DFT results

## Li4Ag2Te3 in P-3m1
r2SCAN+D4 results
modulus of rigidity: 13 GPa
Young's modulus E: 36 GPa

## Nb2Fe3Ir in R-3m
r²SCAN results
modulus of rigidity: 81.7 GPa
Young's modulus E: 215 GPa
transverse contraction ratio: 0.32
mass density: 10.5 g/cm³
incompressibility K: 195 GPa
universal anisotropy index A^U: 0.19